Computed values

Within DFT (PBEsol), Ga2BAs3 [I-4m2] is found to have a volume of 19.6 Å³ per atom.